First-principles data

Task: estimate the r²SCAN+rVV10 result for amorphous Ge25Sb18S57 (remark: a learned potential made the glass).
Answer: mass per unit volume 3.63 g/cm³

Task: estimate the r2SCAN result for Al₂BaSe₄ [Cccm].
Answer: theoretical density 4.112 g/cm³, mean nearest-neighbor separation 2.535 Å, lattice constant a 6.213 Å, b-axis lattice constant 11.46 Å, c 11.50 Å and ⟨d⟩ from the Se site to its 2 NNs 2.402 Å
In the lab, Al2BaSe4 (P4/nnc) shows a density of 4.18 g/cm³ (directly measured density).